Computed values

DFT-PBEsol run on tetragonal NbTa2K3S9 (P4/mmm, no. 123) finished: unit cell volume (Z = 1) = 333.9 Å³, volume per atom = 22.26 Å³
MACE-MPA-0+D3(BJ) (machine-learned potential) run on orthorhombic YSeCl (Pmmn, no. 59) finished: cell volume = 170.7 Å³, number of formula units Z = 2, volume per atom = 28.46 Å³
MACE-MPA-0 (machine-learned potential) run on tetragonal Cu4Ag5 (I4/mmm, no. 139) finished: cell volume V (Z = 2) = 277.1 Å³, volume per atom = 15.40 Å³
r2SCAN+U run on monoclinic NiMgLa2O6 (C2/m, no. 12) finished: volume of the unit cell = 228.0 Å³, number of atoms in the cell = 20, volume per atom = 11.40 Å³
r2SCAN+rVV10 run on rhombohedral Bi2SrO4 (R-3m, no. 166) finished: unit cell volume (hexagonal axes, 21 atoms) = 400.9 Å³
MACE-MPA-0 (machine-learned potential) run on tetragonal Fe2Ca3O5I2 (I4/mmm, no. 139) finished: unit cell volume = 479.1 Å³, number of formula units Z = 2, volume per atom = 19.96 Å³
r2SCAN+U run on monoclinic ScCeRbCl6 (C2/c, no. 15) finished: unit-cell volume = 1219 Å³, number of formula units Z = 4
vdW-DF-cx run on Cd3Se2S (Cc) finished: unit cell volume (Z = 4) = 653.0 Å³
DFT-PBEsol run on tetragonal NiPdLaP2 (I-4m2, no. 119) finished: unit cell volume = 160.4 Å³, number of formula units Z = 2
r2SCAN+SOC run on C49 HfSi2 finished: unit cell volume (Z = 4) = 193.9 Å³
MACE-MPA-0 (machine-learned potential) run on cubic TiGaO3 (Pm-3m, no. 221) finished: unit-cell volume (5 atoms) = 59.70 Å³, volume per atom = 11.94 Å³
DFT (LDA) run on orthorhombic Al3AgSc4 (Pmmm, no. 47) finished: unit cell volume = 146.9 Å³, number of formula units Z = 1
DFT-r2SCAN run on La7Pd3 (P63mc) finished: cell volume V (20 atoms) = 616.8 Å³
DFT-PBE run on monoclinic Ag4K2S3 (C2/m, no. 12) finished: unit cell volume (36 atoms) = 850.0 Å³, volume per atom = 23.61 Å³
DFT-PBEsol run on trigonal Al2GaSb3 (P3m1, no. 156) finished: volume of the unit cell = 174.6 Å³, number of formula units Z = 1
DFT-PBEsol run on orthorhombic NiFeSi (Cmcm, no. 63) (remark: not the ground state) finished: volume of the conventional unit cell = 128.1 Å³, number of atoms in the cell = 12
PET-OMAD-S (machine-learned potential) run on PbSe (P63/mmc) finished: volume of the conventional unit cell = 115.3 Å³, number of atoms in the cell = 4
MACE-MPA-0 (machine-learned potential) run on NiSnBi2 (P3m1) finished: volume of the conventional unit cell = 126.7 Å³, number of atoms in the cell = 4, volume per atom = 31.68 Å³
DFT-r2SCAN run on orthorhombic U2NiKS4 (Cmcm, no. 63) finished: volume of the unit cell = 729.9 Å³, number of atoms in the cell = 32
DFT-PBEsol run on orthorhombic Ru2SrPbO6 (Imm2, no. 44) finished: unit cell volume = 240.5 Å³, number of formula units Z = 2
DFT-r2SCAN run on BaPdS2 (Cmcm) finished: volume of the unit cell (16 atoms) = 413.6 Å³, volume per atom = 25.85 Å³
PET-OMat-S (machine-learned potential) run on tetragonal SnYMg2N (P4/mmm, no. 123) finished: unit cell volume (5 atoms) = 93.88 Å³
DFT-r2SCAN run on In2BiS (P4/mmm) finished: volume of the unit cell = 107.1 Å³, number of atoms in the cell = 4
SevenNet-0+D3(BJ) (machine-learned potential) run on orthorhombic Ta2Sr2O7 (Cmcm, no. 63) finished: cell volume V (44 atoms) = 622.8 Å³